Y₂Pd₃ZnAl₄ [P4̄m2] by DFT (r2SCAN) (remark: metallic, and in good metals electrons carry most of the heat) → B/G 5.40, longitudinal acoustic velocity 4.72 km/s, shear wave velocity 1.82 km/s, mean sound velocity vm 2.06 km/s, Debye characteristic temperature 233 K, minimum lattice thermal conductivity κ_min 0.67 W m-1 K-1
Ta₃SeIBr₆ [P3m1] by hybrid DFT (HSE06) → theoretical smallest direct band-gap energy Eg,dir 1.52 eV, theoretical band gap with SOC 1.53 eV, theoretical lowest direct energy gap with spin–orbit effects 1.53 eV
ZrSnS₂Se₂ [Imm2] by DFT-PBEsol (remark: without LO-TO splitting) → ω_max(Γ) 321 cm⁻¹
Y3Ni3Ga8 [C2/m] by DFT (r2SCAN) → electronic density of states at the Fermi level N(EF) 0.36 per eV per atom
InMg₅ [P4/mmm] by hybrid DFT (HSE06) → atomic volume 23.1 Å³/atom
TlHo₅Te₄ [I4/m] by RPBE (remark: −0.24 eV on another face) → Ead of N using RPBE -0.44 eV
HgGa₂Se₂ [R3̄m] by DFT-PBEsol → lowest optical-branch frequency at the BZ center (negative for an imaginary mode) 13.72 cm⁻¹
Y₂H₂IBr₃ [P3m1] by r2SCAN+rVV10 → hole effective mass mh* in the (001) plane 1.4 m_0
MgHf₃Zr₄N₈ [R3̄m] by DFT (r2SCAN) → atomic volume 11.7 Å³/atom
CuNiTeO₆ [P4₂nm] by r2SCAN+U → theoretical energy gap for the semiconducting spin direction 2.50 eV
C₂H₂AgN₃ [P1̄] by hybrid DFT (HSE06) → theoretical smallest direct band-gap energy Eg,dir 5.01 eV, theoretical band gap with SOC 4.93 eV
Cu₃Co₃Se₈ [R3̄m] by DFT (r2SCAN) → elastic constant C11 143 GPa, elastic constant C12 68.4 GPa, elastic constant C13 73.1 GPa, elastic constant C33 136 GPa, elastic constant C44 28.7 GPa, elastic constant C14 0.1 GPa
Tl₂MnSb₂Se₆ [C2/m] by r2SCAN+rVV10 → per-atom electron population of the occupied Tl(6s) states 1.8, centroid of the occupied Tl 6s PDOS (EF = 0) -4.92 eV, per-atom electron population of the occupied Tl(6p) states 1.1, per-atom electron population of the occupied Mn(3d) states 5.3, centroid of the occupied Mn 3d PDOS (EF = 0) -3.25 eV, per-atom electron population of the occupied Sb(5s) states 1.9
Ca2MgRuO6 [P21/c], at 300 K by DFT (r2SCAN) → lattice thermal conductivity along the a axis 5.0 W m-1 K-1, lattice thermal conductivity along [010] 4.9 W m-1 K-1, κL along c 5.8 W m-1 K-1
WGa₄ [Im3̄m] by DFT (r2SCAN) → per-atom electron population of the occupied W(5d) states 5.4, centroid of the occupied W 5d PDOS (EF = 0) -1.87 eV, per-atom electron population of the occupied Ga(4s) states 1.1, centroid of the occupied Ga 4s PDOS (EF = 0) -5.66 eV, per-atom electron population of the occupied Ga(4p) states 1.8, centroid of the occupied Ga 4p PDOS (EF = 0) -2.76 eV
Sc₇NCl₁₂ [R3̄] by DFT (r2SCAN) → saturation magnetisation μ_0M_s 0.00 T, spin polarization of the density of states at the Fermi level 68 %